Calculated properties

- R3m InSe(0001) on P3121 Te(10-10): r2SCAN+rVV10 work of separation 0.23 J m-2, shortest distance across the interface 3.50 Å, interfacial dipole 0.03 eV
- monoclinic Mg3P2O8(011)/tetragonal CuGaS2(110) interface: r2SCAN+rVV10 work of separation 0.522 J m-2, shortest distance across the interface 1.93 Å, interfacial dipole -0.467 eV
- cubic K2Se(110)/tetragonal CuGaSe2(110) interface: r2SCAN+rVV10 work of separation 0.621 J m-2, shortest distance across the interface 2.37 Å, interfacial dipole -2.02 eV
- cubic TaN(100)/hexagonal Zr2N2S(0001) interface, fit 2: r2SCAN+rVV10 (remark: this method failed a lab check: work of separation) work of separation 2.57 J m-2
- orthorhombic Ti2Se(110)/cubic AlP(110) interface: r2SCAN+rVV10 (remark: this method failed a lab check: work of separation) work of separation 2.23 J m-2
- MgO(110) (rock salt type) covered by Nb(110): r2SCAN+rVV10 (remark: this method failed a lab check: a work of adhesion's change between two substrates) work of separation 2.17 J m-2, work of adhesion (capped at twice the metal surface energy) 2.17 J m-2, angle of contact 97.2 °
- Pm-3m TiRe(110) on P42/nmc ZrO2(100): r2SCAN+rVV10 (remark: this method failed a lab check: work of separation) work of separation 2.16 J m-2
- cubic SnTe(100)/rhombohedral YOF(0001) interface: r2SCAN+rVV10 work of separation 0.32 J m-2, shortest distance across the interface 2.94 Å, interfacial dipole 0.05 eV
- orthorhombic Ti6Ge5(010)/hexagonal Ti2InN(0001) interface: r2SCAN+rVV10 work of separation 4.00 J m-2, shortest distance across the interface 2.53 Å, CPD -0.01 eV
- In(101) on RhSi(110) (FeSi structure): r2SCAN+rVV10 work of separation 1.72 J m-2, work of adhesion (capped at twice the metal surface energy) 1.03 J m-2, angle of contact 0 °, interfacial distance 1.81 Å
- LiF(110) (rock salt type) covered by Zr(0001): r2SCAN+rVV10 (remark: this method failed a lab check: a work of adhesion's change between two substrates) work of separation 0.810 J m-2, work of adhesion (capped at twice the metal surface energy) 0.807 J m-2, angle of contact 126 °
- tetragonal HfO2(100)/hexagonal AlN(11-20) interface: r2SCAN+rVV10 work of separation 2.14 J m-2, shortest distance across the interface 1.79 Å, interfacial dipole -1.62 eV
- cubic V(100)/hexagonal ScTe(10-11) interface: r2SCAN+rVV10 work of separation 2.68 J m-2, shortest distance across the interface 2.66 Å, CPD 0.483 eV
- BN(0001) (layered boron nitride structure) covered by NiAl(110): r2SCAN+rVV10 (remark: this method failed its lab check) work of separation 0.34 J m-2, work of adhesion (capped at twice the metal surface energy) 0.34 J m-2, angle of contact 146 °
- cubic GeTe(110)/HfO2(110) [Pca2_1] interface: r2SCAN+rVV10 work of separation 0.827 J m-2, shortest distance across the interface 1.89 Å, interfacial dipole 1.05 eV
- hexagonal Ti3Al(0001)/tetragonal InGaP2(100) [zincblende (110)] interface: r2SCAN+rVV10 (remark: this method failed a lab check: work of separation) work of separation 2.63 J m-2
- C2/m NbSb2(20-1) on P42/mnm Ti2N(110): r2SCAN+rVV10 work of separation 3.22 J m-2, shortest distance across the interface 2.60 Å, CPD 1.38 eV
- cubic Pt(100)/cubic CuS2(100) interface: r2SCAN+rVV10 work of separation 2.23 J m-2, shortest distance across the interface 2.21 Å, CPD 0.554 eV
- cubic Nb3Ge(110)/cubic Ag(110) interface: r2SCAN+rVV10 work of separation 3.23 J m-2, shortest distance across the interface 2.77 Å, CPD -0.499 eV
- hexagonal MoS2(0001)/cubic CeO2(111) interface: r2SCAN+rVV10 work of separation 0.357 J m-2, shortest distance across the interface 2.95 Å, interfacial dipole 0.0631 eV
- Al-terminated LiAlO2(101) (γ-LiAlO2 type) covered by Pd(111): r2SCAN+rVV10 (remark: this method failed a lab check: a work of adhesion's change between two substrates) work of separation 1.38 J m-2, work of adhesion (capped at twice the metal surface energy) 1.38 J m-2, angle of contact 106 °
- Zr-terminated ZrB2(0001) (aluminium diboride type) covered by In(101): r2SCAN+rVV10 work of separation 2.92 J m-2, work of adhesion (capped at twice the metal surface energy) 1.03 J m-2, angle of contact 0 °, interfacial distance 2.51 Å
- BP(110) (zinc blende type) covered by Ce(001): r2SCAN+rVV10 (remark: this method failed its lab check) work of separation 2.78 J m-2, work of adhesion (capped at twice the metal surface energy) 2.78 J m-2, angle of contact 26 °
- tetragonal Sn(100)/tetragonal Zr3Te(101) interface: r2SCAN+rVV10 work of separation 2.02 J m-2, shortest distance across the interface 2.85 Å, CPD 0.57 eV
- C2/m TiO(20-1) on F-43m AlSb(100): r2SCAN+rVV10 (remark: this method failed a lab check: work of separation) work of separation 1.53 J m-2
- orthorhombic KO(111)/trigonal PtS2(0001) interface: r2SCAN+rVV10 work of separation 0.423 J m-2, shortest distance across the interface 3.11 Å, interfacial dipole -3.02 eV
- orthorhombic Co2Si(100)/orthorhombic SrZnO2(100) interface: r2SCAN+rVV10 (remark: this method failed a lab check: work of separation) work of separation 1.71 J m-2
- cubic Ta(110)/orthorhombic Ta3N5(001) interface: r2SCAN+rVV10 (remark: this method failed a lab check: work of separation) work of separation 4.09 J m-2
- hexagonal Ta4AlC3(0001)/tetragonal Ag2ZnSnS4(001) interface: r2SCAN+rVV10 (remark: this method failed a lab check: work of separation) work of separation 3.33 J m-2
- orthorhombic Sc2Se3(001)/cubic SrTiO3(110) interface: r2SCAN+rVV10 work of separation 1.33 J m-2, shortest distance across the interface 1.91 Å, interfacial dipole 0.08 eV
- tetragonal SrWO4(112)/tetragonal Ba2ZrS4(110) interface: r2SCAN+rVV10 work of separation 0.68 J m-2, shortest distance across the interface 2.55 Å, interfacial dipole 0.21 eV
- tetragonal SnO(001)/tetragonal Cu2CdSnS4(001) interface: r2SCAN+rVV10 work of separation 0.55 J m-2, shortest distance across the interface 2.76 Å, interfacial dipole -0.44 eV